Simulation summary

KTi2Cl6 (C2/m) was studied in r²SCAN with spin–orbit coupling, where its orbital magnetic moment of titanium with spins along the b axis equals -0.018 μ_B and its Ti orbital moment for magnetization along [1 0 −0.69] equals -0.022 μ_B.
Within r²SCAN with spin–orbit coupling, FeIr4CuGa2 (P4/mmm) is found to have a Cu orbital moment for magnetization along the c axis of -0.010 μ_B and a Cu orbital magnetic moment (spin quantization axis along a) of -0.011 μ_B.
Within r²SCAN with spin–orbit coupling, LaCoAsO6 (C2) is found to have a Co orbital moment for magnetization along [1 0 −0.69] of 0.005 μ_B and an orbital magnetic moment of cobalt with spins along the b axis of 0.037 μ_B.
Within r²SCAN with spin–orbit coupling, norrishite (KLiMn2Si4O12) is found to have an orbital magnetic moment of manganese with spins along [301] of -0.020 μ_B.
Within r²SCAN with spin–orbit coupling, ZrMoCr4 (F-43m) is found to have a Cr orbital moment for magnetization along the c axis of -0.018 μ_B and a Cr orbital magnetic moment (spin quantization axis along a) of -0.016 μ_B.
CeFe9Si4 (I4/mcm) was studied in r²SCAN with spin–orbit coupling, where its Ce orbital moment for magnetization along the c axis equals -0.328 μ_B and its Ce orbital magnetic moment (spin quantization axis along a) equals -0.295 μ_B.
Na4Mn2O5 (Fddd) was studied in r²SCAN with spin–orbit coupling, where its orbital magnetic moment of manganese with spins along the b axis equals -0.022 μ_B.
Within r²SCAN with spin–orbit coupling, Co2ZnGa (P4/mmm) is found to have a Co orbital moment for magnetization along the c axis of 0.086 μ_B and a Co orbital magnetic moment (spin quantization axis along a) of 0.051 μ_B.
CrNi (P4/mmm) was studied in r²SCAN with spin–orbit coupling, where its Ni orbital magnetic moment (spin quantization axis along a) equals 0.010 μ_B.
TiCrB3 (Cmcm) was studied in r²SCAN with spin–orbit coupling, where its orbital magnetic moment of chromium with spins along [0 3 −1] equals -0.012 μ_B.
CrV3Se8 (R-3m) was studied in r²SCAN with spin–orbit coupling, where its V orbital moment for magnetization along the c axis equals -0.022 μ_B and its V orbital magnetic moment (spin quantization axis along a) equals -0.018 μ_B.
VCr2Rh9 (P4/mmm) was studied in r²SCAN with spin–orbit coupling, where its V orbital moment for magnetization along the c axis equals -0.001 μ_B and its V orbital magnetic moment (spin quantization axis along a) equals -0.007 μ_B.
Within r²SCAN with spin–orbit coupling, CrNbN (P4/nmm) is found to have a Nb orbital moment for magnetization along the c axis of -0.007 μ_B and a Nb orbital magnetic moment (spin quantization axis along a) of -0.013 μ_B.
Within r²SCAN with spin–orbit coupling, Ni2Rh4Zn (C2/m) is found to have an orbital magnetic moment of nickel with spins along the b axis of 0.055 μ_B.
YMnCoC2 (I-4m2) was studied in r²SCAN with spin–orbit coupling, where its Mn orbital moment for magnetization along the c axis equals 0.001 μ_B, its Co orbital moment for magnetization along the c axis equals 0.005 μ_B, its Mn orbital magnetic moment (spin quantization axis along a) equals 0.022 μ_B and its Co orbital magnetic moment (spin quantization axis along a) equals -0.001 μ_B.
Within r²SCAN with spin–orbit coupling, Sc8CoPt2 (C2/m) is found to have an orbital magnetic moment of cobalt with spins along the b axis of 0.042 μ_B.
Within r²SCAN with spin–orbit coupling, SrCrCuAs2 (I-4m2) is found to have a Cu orbital moment for magnetization along the c axis of 0.005 μ_B and a Cu orbital magnetic moment (spin quantization axis along a) of 0.004 μ_B.
ThCrB4 (Pbam) was studied in r²SCAN with spin–orbit coupling, where its Cr orbital magnetic moment (spin quantization axis along a) equals -0.030 μ_B and its orbital magnetic moment of chromium with spins along the b axis equals -0.030 μ_B.
Within r²SCAN with spin–orbit coupling, VPdPt (Imm2) is found to have a Pd orbital moment for magnetization along the c axis of 0.005 μ_B.
Within r²SCAN with spin–orbit coupling, HfTi2Fe9 (R-3m) is found to have a Ti orbital moment for magnetization along the c axis of -0.016 μ_B.
W2MoMnB4 (Pmm2) was studied in r²SCAN with spin–orbit coupling, where its Mo orbital magnetic moment (spin quantization axis along a) equals -0.009 μ_B, its Mn orbital magnetic moment (spin quantization axis along a) equals 0.070 μ_B, its orbital magnetic moment of molybdenum with spins along the b axis equals 0.003 μ_B and its orbital magnetic moment of manganese with spins along the b axis equals 0.094 μ_B.
Within r²SCAN with spin–orbit coupling, ScMnRu2 (P4/mmm) is found to have a Mn orbital moment for magnetization along the c axis of 0.028 μ_B.
Within r²SCAN with spin–orbit coupling, CoIr2Pd (R-3m) is found to have a Co orbital moment for magnetization along the c axis of 0.111 μ_B.
LiLa4CoO8 (Cmmm) was studied in r²SCAN with spin–orbit coupling, where its Co orbital moment for magnetization along the c axis equals 0.083 μ_B.